Crystal	Space group	Functional	Result	experiment
orthorhombic Sr<sub>2</sub>MgPaS<sub>5</sub>	Cmc2<sub>1</sub>	r²SCAN	E above hull 40 meV per atom; energy of cohesion 5.02 eV/atom; crystal density 4.39 g/cm^3; formation energy with SOC -2.081 eV/atom	-
orthorhombic Cs<sub>2</sub>MnAuSe<sub>4</sub>	Amm2	r2SCAN+rVV10	E above hull 109 meV per atom; energy of cohesion 3.27 eV/atom; crystal density 4.23 g/cm^3; formation energy with SOC -0.820 eV/atom	-
triclinic C<sub>8</sub>H<sub>7</sub>F<sub>3</sub>O<sub>6</sub>PbS	P-1	r2SCAN+rVV10	E above hull 268 meV per atom; energy of cohesion 4.78 eV/atom; crystal density 2.87 g/cm^3; formation energy with SOC -0.767 eV/atom	-
C13H11N7O3	P2/c	r2SCAN+rVV10	E above hull 212 meV per atom; energy of cohesion 5.12 eV/atom; crystal density 1.56 g/cm^3	-
Tl2MnBr5	Cm	r2SCAN+U+rVV10	E above hull 93 meV per atom; crystal density 5.47 g/cm^3; formation energy with SOC -0.852 eV/atom	-
rhombohedral Sc<sub>3</sub>VO<sub>6</sub>	R-3	r2SCAN+U	E above hull 3 meV per atom; crystal density 4.07 g/cm^3	-
AgScF4	Cmmm	r²SCAN	E above hull 75 meV per atom; energy of cohesion 4.89 eV/atom; crystal density 4.09 g/cm^3	-
Na2WTe4O12	C2/c	r²SCAN	E above hull 0.0 meV per atom; energy of cohesion 4.35 eV/atom; crystal density 5.67 g/cm^3; formation energy with SOC -1.530 eV/atom	density 5.66 g/cm³ (X-ray density, X-ray diffraction)
PbSnVCl6	P-31c	r2SCAN+U+rVV10	E above hull 72 meV per atom; crystal density 4.01 g/cm^3; formation energy with SOC -1.275 eV/atom	-
monoclinic Na<sub>2</sub>CeSbS<sub>4</sub>	P2/m	r²SCAN	E above hull 33 meV per atom; energy of cohesion 3.98 eV/atom; crystal density 3.79 g/cm^3; formation energy with SOC -1.412 eV/atom	-
TlPbRhF6	P-31c	r²SCAN	E above hull 59 meV per atom; energy of cohesion 3.81 eV/atom; crystal density 6.12 g/cm^3; formation energy with SOC -2.010 eV/atom	-
monoclinic RbHf<sub>2</sub>Br<sub>9</sub>	P2/c	r2SCAN+rVV10	E above hull 3 meV per atom; energy of cohesion 3.97 eV/atom; crystal density 4.97 g/cm^3; formation energy with SOC -1.673 eV/atom	-
tetragonal Cs<sub>2</sub>FeCl<sub>4</sub>	I4/mmm	r2SCAN+U+rVV10	E above hull 4 meV per atom; crystal density 3.59 g/cm^3	-
rhombohedral RbZr<sub>2</sub>(AsO<sub>4</sub>)<sub>3</sub>	R-3c	r²SCAN	E above hull 0.0 meV per atom; energy of cohesion 5.33 eV/atom; crystal density 3.83 g/cm^3	-
C12H14N2O7S	P-1	r2SCAN+rVV10	E above hull 175 meV per atom; energy of cohesion 4.86 eV/atom; crystal density 1.66 g/cm^3	-
triclinic ordered K<sub>0.5</sub>Na<sub>0.5</sub>O<sub>3</sub>	P-1	r²SCAN	E above hull 19 meV per atom; energy of cohesion 3.03 eV/atom; crystal density 2.28 g/cm^3	-
PtSiS	Pca21	r²SCAN	E above hull 0.0 meV per atom; energy of cohesion 5.26 eV/atom; crystal density 8.64 g/cm^3; formation energy with SOC -0.816 eV/atom	-
monoclinic Cs<sub>3</sub>Sc<sub>2</sub>As<sub>3</sub>	P2<sub>1</sub>/m	r2SCAN+rVV10	E above hull 17 meV per atom; energy of cohesion 3.53 eV/atom; crystal density 4.12 g/cm^3	-
C13H16N2O5	P-1	r2SCAN+rVV10	E above hull 261 meV per atom; energy of cohesion 4.75 eV/atom; crystal density 1.49 g/cm^3	-
Zn2Pt3O8	C2/m	r²SCAN	E above hull 40 meV per atom; energy of cohesion 4.20 eV/atom; crystal density 9.32 g/cm^3; formation energy with SOC -0.932 eV/atom	-
rhombohedral Hg<sub>3</sub>HfO<sub>2</sub>F<sub>6</sub>	R-3m	r2SCAN+rVV10	E above hull 16 meV per atom; energy of cohesion 3.94 eV/atom; crystal density 8.68 g/cm^3; formation energy with SOC -2.269 eV/atom	-
monoclinic KTlSb<sub>2</sub>O<sub>4</sub>	C2	r²SCAN	E above hull 20 meV per atom; energy of cohesion 3.83 eV/atom; crystal density 5.59 g/cm^3; formation energy with SOC -1.380 eV/atom	-
monoclinic C<sub>22</sub>H<sub>12</sub>Br<sub>2</sub>N<sub>2</sub>O<sub>2</sub>	Pc	r2SCAN+rVV10	E above hull 396 meV per atom; energy of cohesion 5.34 eV/atom; crystal density 1.88 g/cm^3	-
rhombohedral UNpCl<sub>6</sub>	R-3	r2SCAN+U	E above hull 93 meV per atom; crystal density 4.50 g/cm^3	-
triclinic CoNb<sub>3</sub>(PO<sub>4</sub>)<sub>6</sub>	P1	r2SCAN+U	E above hull 0.0 meV per atom; crystal density 3.16 g/cm^3	-
rhombohedral SrMgSbI	R-3m	r2SCAN+rVV10	E above hull 8 meV per atom; energy of cohesion 3.31 eV/atom; crystal density 4.20 g/cm^3; formation energy with SOC -1.296 eV/atom	-
tetragonal Ba<sub>2</sub>YO<sub>3</sub>Br	P4/nmm	r²SCAN	E above hull 0.0 meV per atom; energy of cohesion 5.75 eV/atom; crystal density 5.46 g/cm^3	-
monoclinic BiSb<sub>3</sub>Se<sub>6</sub>	P2<sub>1</sub>/m	r2SCAN+rVV10	E above hull 23 meV per atom; energy of cohesion 3.02 eV/atom; crystal density 6.13 g/cm^3; formation energy with SOC -0.271 eV/atom	-
Mn2ZrSe4	P4122	r²SCAN	E above hull 44 meV per atom; energy of cohesion 4.35 eV/atom; crystal density 5.06 g/cm^3	-
monoclinic RuSbTe	P2<sub>1</sub>	r²SCAN	E above hull 11 meV per atom; energy of cohesion 4.07 eV/atom; crystal density 8.67 g/cm^3; formation energy with SOC -0.360 eV/atom	RuSbTe (arsenopyrite type, P21/c): density 8.87 g/cm³ (298 K, X-ray density)
tetragonal Fr<sub>4</sub>O<sub>5</sub>Te	I4	r2SCAN+rVV10	E above hull 0.0 meV per atom; crystal density 7.45 g/cm^3; formation energy with SOC -1.544 eV/atom	-
monoclinic Rb<sub>2</sub>NbI<sub>6</sub>	C2/m	r2SCAN+rVV10	E above hull 0.0 meV per atom; energy of cohesion 3.01 eV/atom; crystal density 4.67 g/cm^3; formation energy with SOC -1.087 eV/atom	-